Computed values

* calcium digermanide (CaGe2) (space group P-3m1): LDA frequency of the lowest Γ-point optical mode (negative values denote imaginary frequencies) 163.0 cm⁻¹